| Crystal | Symmetry | System | Functional | Result |
|---|---|---|---|---|
| Pt3La | Pm-3m | - | DFT-PBE | theoretical density 15.82 g/cm³; formation energy ΔE_cp relative to the most competing phases 115 meV per atom; cohesion energy 6.04 eV atom⁻¹; density of states at the Fermi level 0.66 per eV per atom |
| MoSb | P-6m2 | - | DFT-PBEsol | phonon resistivity ρ_ph perpendicular to c at T = 300 K 21.70 μΩ cm; phonon-limited resistivity along the c axis at 300 K 20.77 μΩ cm; electron-phonon coupling constant λ 0.355; electron mean free path at 300 K 7.955 nm |
| NbTa | Pm-3m | - | DFT (r2SCAN) | C44 42.58 GPa; intraband plasma frequency ω_p (isotropic average) 9.017 eV; directionally averaged resistivity–mean free path product 4.137 10⁻¹⁶ Ω m²; Hill-averaged Poisson ratio 0.384; v_L (polycrystal) 4.482 km/s; transverse sound velocity v_t of the polycrystalline aggregate 1.948 km/s |
| TiVSi4 | F222 | - | DFT-PBEsol | total magnetic moment per atom 0.0 μB/atom |
| tetragonal silicon(IV) sulfide | - | - | r²SCAN+rVV10 | largest principal effective mass of holes 1.31 m0; splitting between the top two valence bands at the VBM 0.64 eV; smallest vertical gap to the next band up among states near the conduction band edge 1.16 eV; minimum splitting between the top two valence bands near the VBM 0.33 eV |
| Si: silicon with 1 P added and 3 Si removed, in charge state −1, structure cf1706 | - | - | PBEsol | energy relative to the initial configuration -0.61 eV |
| ZnMgSe2 | P3m1 | (0001) biaxial strain, ε = +2% | HSE06@PBE | calculated E_g 2.4 eV |
| RuCrSr2O6 | R-3 | double counting: following, kelvin: 600 | PBEsol+DMFT at 600 K | magnetic-ion character at the poorer band edge in DMFT, set to 0 if gapless or if a wide band determines the gap 36 % |